Ge1 Ni4 Si3 in R3 by r2SCAN -> unit-cell volume (hexagonal axes) 276.8 Å³, number of formula units Z 3, volume per atom 11.53 Å³
In1 Pd1 Ti1 Zn1 in F-43m by PBEsol -> unit-cell volume 257.1 Å³, number of atoms in the cell 16, volume per atom 16.07 Å³
C1 N3 Zr4 in Pm-3m by r2SCAN -> unit-cell volume 98.50 Å³, number of formula units Z 1, volume per atom 12.31 Å³
Pb3Sn3Se2S4 in P1 by rVV10 -> unit-cell volume (12 atoms) 340.6 Å³
Ba3 O1 Te2 in P-3m1 by MS0 -> unit-cell volume (6 atoms) 210.3 Å³
AgGaO2 (silver gallium oxide) in P3m1 by MACE-MPA-0 (machine-learned potential) -> unit-cell volume 55.41 Å³, number of formula units Z 1
Hf1 O6 Ta1 V2 in R3 by PBEsol -> unit-cell volume (hexagonal axes, Z = 3) 326.0 Å³
NbAl2 in Fm-3m by AM05 -> unit-cell volume (12 atoms) 236.7 Å³
Ti2ZnN MAX phase by r2SCAN -> unit-cell volume (Z = 2) 104.0 Å³, volume per atom 13.00 Å³
N4 Nb3 O4 Ta1 in Cm by MACE-MPA-0 (machine-learned potential) -> unit-cell volume 337.4 Å³, number of atoms in the cell 24
BaC4O4 in I-4m2 by r2SCAN -> unit-cell volume (Z = 2) 285.1 Å³
Mn2 Mo1 O5 in C2/m by r²SCAN+U -> unit-cell volume (32 atoms) 490.6 Å³
La2 Mg1 O6 Si1 in I4/m by MACE-MPA-0 (machine-learned potential) -> unit-cell volume 225.8 Å³, number of formula units Z 2
kyanite (Al2SiO5) in P-1 by HSE06 -> unit-cell volume 293.4 Å³, number of atoms in the cell 32
Co1 Pd1 in Cmcm by r2SCAN -> unit-cell volume (8 atoms) 105.0 Å³
Hg1 Pb6 Te7 in I4/mmm by HSE06 -> unit-cell volume (28 atoms) 945.5 Å³